Simulation summary

AgCu2TaSe4 (P-42m), Cu on Ta's site
functional: HSE
remark: further charges may be stable
acceptor level (0/-1) above E_v: 0.54 eV
acceptor level (0/-1) below E_c: 1.77 eV
double acceptor level (-1/-2) above E_v: 1.62 eV
double acceptor level (-1/-2) below E_c: 0.70 eV
triple acceptor level (-2/-3) above E_v: 2.26 eV
triple acceptor level (-2/-3) below E_c: 0.05 eV

4H-SiC (P63mc), interstitial C next to interstitial F
functional: HSE
double acceptor level (-1/-2) above E_v: 2.66 eV
double acceptor level (-1/-2) below E_c: 0.48 eV
triple acceptor level (-2/-3) above E_v: 3.13 eV
triple acceptor level (-2/-3) below E_c: 0.01 eV

h-BN, complex of a carbon atom occupying a boron lattice site and an aluminum atom occupying a boron lattice site
functional: PBE0
donor level (+1/0) above E_v: 4.26 eV
acceptor level (0/-1) above E_v: 5.15 eV

SnCdAsP (I212121, orthorhombic), carbon atom occupying an arsenic lattice site
functional: r2SCAN+rVV10 with HSE06 band edges
acceptor level (0/-1) above E_v: 0.03 eV
acceptor level (0/-1) below E_c: 0.72 eV

MgTa2O6 (Pbcn), Cl on O's site, site 8d at 0.08 0.12 0.59
functional: HSE
remark: further charges may be stable
donor level (+1/0) above E_v: 4.53 eV
donor level (+1/0) below E_c: 1.23 eV
acceptor level (0/-1) above E_v: 4.61 eV
acceptor level (0/-1) below E_c: 1.15 eV

γ-B, lithium at an interstitial site
functional: r2SCAN with HSE06 band edges
donor level (+1/0) above E_v: 2.17 eV
donor level (+1/0) below E_c: 0.04 eV

SnTiO4 (I41md, tetragonal), tin interstitial
functional: DD-RSH-CAM
transition level (+4/+3) above E_v: 3.46 eV
transition level (+4/+3) below E_c: 1.08 eV

CaCo2O4 (Pnma), Cl on O's site, site 4c at 0.3 0.25 0.85
functional: r2SCAN with HSE06 band edges
remark: further charges may be stable
donor level (+1/0) above E_v: 2.42 eV
donor level (+1/0) below E_c: 1.13 eV

rhombohedral B4C (R-3m, rhombohedral), hydrogen at an interstitial site
functional: HSE
donor level (+1/0) above E_v: 2.36 eV
donor level (+1/0) below E_c: 0.17 eV

HfSiO4 (I41/amd, tetragonal), complex of a silicon vacancy defect and a fluorine atom occupying an oxygen lattice site
functional: HSE
remark: the host may rearrange around F_O–v_Si(+2); a lower state of F_O–v_Si(+2) may be missing; F_O–v_Si(+1) can rearrange into a lower defect; the host may rearrange around F_O–v_Si(+1); F_O–v_Si can rearrange into a lower defect
double donor level (+2/+1) above E_v: 1.30 eV
double donor level (+2/+1) below E_c: 5.94 eV

ordered PbZr0.5Ti0.5O3 (R3m, rhombohedral), nickel atom occupying a titanium lattice site
functional: r2SCAN with HSE06 band edges
transition level (-2/-4) above E_v: 3.62 eV

YScO3 (Pnma), Mg on Sc's site
functional: r2SCAN with HSE06 band edges
acceptor level (0/-1) above E_v: 0.77 eV
acceptor level (0/-1) below E_c: 5.56 eV

ordered Hf0.5Zr0.5O2 (Cmmm, orthorhombic), zirconium interstitial
functional: r2SCAN with HSE06 band edges
remark: further charges may be stable
acceptor level (0/-1) above E_v: 4.64 eV
acceptor level (0/-1) below E_c: 0.65 eV
double acceptor level (-1/-2) above E_v: 4.79 eV
double acceptor level (-1/-2) below E_c: 0.51 eV
transition level (-2/-4) above E_v: 4.99 eV
transition level (-2/-4) below E_c: 0.31 eV

ZnGaInO4 (P2/m, monoclinic), complex of a tungsten atom occupying an indium lattice site and a tin atom occupying a gallium lattice site, atomically ordered alloy
functional: HSE
remark: Sn_Ga–W_In(+4) can rearrange into a lower defect; Sn_Ga–W_In(+4) may not be converged; Sn_Ga–W_In(+3) can rearrange into a lower defect
transition level (+4/+3) above E_v: 1.83 eV
transition level (+4/+3) below E_c: 1.15 eV

wurtzite AlN, complex of hydrogen at an interstitial site and a zirconium atom occupying an aluminum lattice site
functional: HSE
transition level (+2/0) above E_v: 2.41 eV
transition level (+2/0) below E_c: 3.19 eV
acceptor level (0/-1) above E_v: 5.12 eV
acceptor level (0/-1) below E_c: 0.47 eV

TaTlS3 (Pnma, orthorhombic), thallium vacancy defect
functional: r2SCAN with HSE06 band edges
remark: further charges may be stable
acceptor level (0/-1) above E_v: 0.01 eV
acceptor level (0/-1) below E_c: 1.08 eV

MgGeN2 (I-42d), interstitial Ge
functional: HSE
remark: further charges may be stable
double donor level (+2/+1) above E_v: 2.68 eV
double donor level (+2/+1) below E_c: 1.28 eV

ZnTiB2O6 (P21/c, monoclinic), oxygen vacancy defect, Wyckoff position 4e at (0.06, 0.67, 0.9)
functional: DD-RSH-CAM
remark: further charges may be stable
double donor level (+2/+1) above E_v: 3.61 eV
donor level (+1/0) above E_v: 5.31 eV

Tb3ONSe2 (C2/m, monoclinic), selenium vacancy defect, lattice site 4i, frac. coords [0.37, 0, 0.53]
functional: DD-RSH-CAM
remark: further charges may be stable; 4f levels left out
double donor level (+2/+1) above E_v: 2.01 eV
double donor level (+2/+1) below E_c: 1.27 eV
donor level (+1/0) above E_v: 2.68 eV
donor level (+1/0) below E_c: 0.60 eV

corundum-type Ta2Mg4O9, fluorine atom occupying an oxygen lattice site, Wyck. 6f, x/a = 0.29, y/b = 0, z/c = 0.25
functional: HSE
donor level (+1/0) above E_v: 5.35 eV
donor level (+1/0) below E_c: 0.69 eV
acceptor level (0/-1) above E_v: 5.48 eV
acceptor level (0/-1) below E_c: 0.56 eV

ordered ZnSn0.5Si0.5P2 (I-4, tetragonal), aluminum atom occupying a tin lattice site
functional: HSE
acceptor level (0/-1) above E_v: 0.04 eV
acceptor level (0/-1) below E_c: 1.91 eV

ordered CuAlTe1.5Se0.5 (C2, monoclinic), hydrogen at an interstitial site
functional: HSE
transition level (+1/-1) above E_v: 0.54 eV
transition level (+1/-1) below E_c: 1.50 eV

YSbSe3 (P21/m, monoclinic), selenium vacancy defect, Wyckoff position 2e at (0.42, 0.25, 0.34)
functional: r2SCAN+rVV10 with HSE06 band edges
remark: further charges may be stable
double donor level (+2/+1) above E_v: 0.53 eV
double donor level (+2/+1) below E_c: 0.81 eV
donor level (+1/0) above E_v: 0.53 eV
donor level (+1/0) below E_c: 0.80 eV
acceptor level (0/-1) above E_v: 1.03 eV
acceptor level (0/-1) below E_c: 0.30 eV

Te (R-3, rhombohedral), substitutional arsenic dopant
functional: HSE
acceptor level (0/-1) above E_v: 0.00 eV
acceptor level (0/-1) below E_c: 0.89 eV

SrS3 (P-421m, tetragonal), bromine atom occupying a sulfur lattice site, Wyckoff position 4e at (0.18, 0.68, 0.47)
functional: HSE
donor level (+1/0) above E_v: 0.74 eV
donor level (+1/0) below E_c: 1.84 eV
acceptor level (0/-1) above E_v: 1.35 eV
acceptor level (0/-1) below E_c: 1.24 eV

ordered Sr0.25Ca0.75O (Pm-3m, cubic), oxygen interstitial
functional: HSE
remark: further charges may be stable
transition level (0/-2) above E_v: 3.04 eV
transition level (0/-2) below E_c: 1.98 eV

brookite (TiO2), oxygen vacancy defect, 8c site (0.18, 0.51, 0.35)
functional: r2SCAN with HSE06 band edges
remark: further charges may be stable
double donor level (+2/+1) above E_v: 3.85 eV
double donor level (+2/+1) below E_c: 0.02 eV
donor level (+1/0) above E_v: 3.86 eV
donor level (+1/0) below E_c: 0.01 eV

ScSbSe3 (P21/m), interstitial H
functional: r2SCAN+rVV10 with HSE06 band edges
transition level (+1/-1) above E_v: 0.49 eV
transition level (+1/-1) below E_c: 0.64 eV

NbO(AsO4) (P4/n), Mo on As's site
functional: DD-RSH-CAM
remark: further charges may be stable
donor level (+1/0) above E_v: 4.53 eV
donor level (+1/0) below E_c: 1.80 eV

BeZnSi2N4 (I-4, tetragonal), zinc vacancy defect
functional: DD-RSH-CAM
transition level (+4/+1) above E_v: 0.59 eV
transition level (+4/+1) below E_c: 5.01 eV
transition level (+1/-1) above E_v: 1.79 eV
transition level (+1/-1) below E_c: 3.81 eV
double acceptor level (-1/-2) above E_v: 2.63 eV
double acceptor level (-1/-2) below E_c: 2.97 eV

SnZnAg2S4 (I-4, tetragonal), hydrogen at an interstitial site
functional: HSE
remark: further charges may be stable
transition level (+1/-1) above E_v: 1.60 eV
transition level (+1/-1) below E_c: 0.03 eV

ZnMg2P2 (P3m1, trigonal), magnesium interstitial
functional: r2SCAN with HSE06 band edges
remark: further charges may be stable
donor level (+1/0) above E_v: 1.46 eV
donor level (+1/0) below E_c: 0.19 eV